Computed values

According to r2SCAN+rVV10, SnAlMgOx glass (Sn:Al:Mg = 65:26:9) (remark: a learned potential made the glass) has a mean Born charge (Al) of 2.96 e, a mean Born charge (Mg) of 2.17 e, a mean Born charge (O) of -2.02 e and a mean Born charge (Sn) of 4.05 e.